DFT results

crystal & space group & system & functional & result \\
\hline
C15 RbBi$_{2}$ & - & - & PET-OMAD-S (machine-learned potential) & bulk modulus 30 GPa \\
KTl$_{2}$Ag$_{3}$S$_{3}$ (potassium thallium silver sulfide) & R-3c & - & r2SCAN+rVV10 & formation energy -0.4 eV/atom \\
F3 I1 K4 & Pm-3m & - & PBE0@PBE & computed band gap 6.6 eV \\
L12 MgAg$_{3}$ & - & -1.6% (001) biaxial strain & PBEsol & density 8.577 g/cm³; mean distance to the nearest neighbour 2.838 Å; shortest distance from Ag to its first shell of neighbours 2.838 Å; longest distance from Ag to its first shell of neighbours 2.898 Å; strain normal to the (001) plane 2.535 % \\